Within PET-OMAD-S (machine-learned potential), GaB4P4Sb (Imm2) is found to have a unit cell volume (Z = 2) of 283.5 Å³. Within PBEsol, orthorhombic Pb2MgSSe2 (Cmc21) is found to have a cell volume V of 633.4 Å³ and a number of formula units Z of 4. monoclinic Pt2Ni2W (C2/m) was studied in r2SCAN, where its unit cell volume (10 atoms) equals 134.0 Å³ and its volume per atom equals 13.40 Å³. Within r2SCAN, orthorhombic Ga2Rh3Y (Imma) is found to have a unit cell volume of 403.0 Å³ and a number of formula units Z of 4. face-centered cubic titanium was studied in PBE, where its cell volume (4 atoms) equals 69.39 Å³ and its volume per atom equals 17.35 Å³. Within PET-OMat-S (machine-learned potential), tetragonal CoCr4Ta5 (P4/mmm) is found to have a volume of the conventional unit cell of 147.5 Å³ and a number of formula units Z of 1. orthorhombic CdCa2P2 (Cmc21) was studied in r2SCAN, where its cell volume V (Z = 4) equals 475.0 Å³. Within r2SCAN, hexagonal Y5O4 (P63/mmc) is found to have a cell volume V (18 atoms) of 371.2 Å³. Within r²SCAN+D4, Li3Ag (Pm-3m) is found to have a volume of the unit cell of 66.41 Å³ and a number of formula units Z of 1. hexagonal Al3AgSc3Ge2 (P-62m) was studied in r²SCAN+D3(BJ), where its cell volume V (Z = 1) equals 158.6 Å³. rhombohedral Ba6SrZrB6O18 (R-3) was studied in r²SCAN+rVV10, where its cell volume V (hexagonal axes, 96 atoms) equals 1380 Å³. Within LDA, InAlO3 (C2/m) is found to have a conventional cell volume (20 atoms) of 231.1 Å³. Within r2SCAN, monoclinic Zn2Cu4SiGeS8 (Pm) is found to have a cell volume of 291.6 Å³ and a number of formula units Z of 1. Within HSE06, HfAuCuIn (F-43m) is found to have a unit cell volume (Z = 4) of 283.4 Å³. Within r²SCAN+U, rhombohedral ScNiO3 (R3) is found to have a conventional cell volume (hexagonal axes, 30 atoms) of 307.2 Å³ and a volume per atom of 10.24 Å³. Within r2SCAN, orthorhombic ZrScSi4 (Amm2) is found to have a unit cell volume (12 atoms) of 200.9 Å³.